Q: What does r2SCAN give for CaFeRhC2 (space group I-4m2, tetragonal)?
A: The reflectance at 450 nm is 39 %, the reflectance at 550 nm is 43 %, the reflectance at 633 nm is 43 % and the reflectance at 650 nm is 43 %.

Task: estimate the r2SCAN result for YAu4Ge2 (space group Cmmm, orthorhombic).
Answer: reflectance at 450 nm 54 %, reflectance at 550 nm 53 %, reflectance at 633 nm 58 % and reflectance at 650 nm 58 %